First-principles data

## CdCl6MgPb in P-31c, No. 163
r²SCAN+rVV10 results
DOS effective mass m_d* of the conduction band: 3.1 m_0
electron effective density of states (Nc) at 300 K: 1.4e+20 cm^-3
splitting between the lowest and second-lowest conduction bands: 0.00 eV
hole effective mass m_h*: 1.2 m_0
valence band DOS mass: 2.0 m_0
300 K effective density of valence-band states N_V: 6.9e+19 cm^-3

## Bi2Te in P-3m1
r²SCAN+rVV10 results
atomic volume: 35.0 Å³/atom

## MgIn2ZrN4 in Pmm2
r2SCAN meta-GGA results
m_h* (harmonic average over directions): 0.753 m_0

## CuO16W4Zn3 in P2, No. 3
r2SCAN meta-GGA results
shortest W–O bond length: 1.79 angstrom
shortest Cu–O bond length: 1.96 angstrom
shortest Zn–O bond length: 2.02 angstrom